Calculated properties

* CsNaCuI₃ (cesium sodium copper iodide) (space group No. 63): r2SCAN+rVV10 theoretical density 4.63 g/cm3, energy above the lowest-energy combination of other phases 15 meV per atom, atomisation energy per atom 2.88 eV atom⁻¹
* BaBi₂MgO₆ (barium bismuth magnesium oxide) (space group No. 146): HSE volume 14.2 Å³/atom
* YB3C (space group P4/mbm): r²SCAN volume 9.5 Å³/atom
* H/Ge₂Si₃/CH3 at 2.2% tensile strain and an electron concentration of 7.5×10¹² cm⁻²: VASP (PBE, rigid bands) Stark shift ΔEg 147 meV